Simulation summary

At the GGA-PBEsol level, fcc Th shows a volume of the conventional unit cell of 122.0 Å³ and a number of atoms in the cell of 4.

At the PET-OMat-S+D3(BJ) (machine-learned potential) level, C$_{14}$N$_2$H$_6$SeS in P1 shows a unit cell volume of 266.0 Å³, a number of atoms in the cell of 24 and a volume per atom of 11.08 Å³.

According to r²SCAN, A15 V3Ir in Pm-3n has a unit cell volume of 107.6 Å³ and a number of formula units Z of 2.

At the r²SCAN level, Ta$_6$NbW$_3$ in P2$_1$/m shows a unit cell volume (20 atoms) of 345.8 Å³.